DFT results

crystal; space group; functional; σ_abs/V for a small spherical nanoparticle in water at λ = 400–700 nm [μm²/μm³]; σ_abs/V for a small spherical nanoparticle in water at λ = 700–1350 nm [μm²/μm³]
orthorhombic La3P2Se; Immm; r2SCAN+rVV10; 8.7; 15
ZrAt2Br; Cmcm; r2SCAN+rVV10; 4.4; 9.3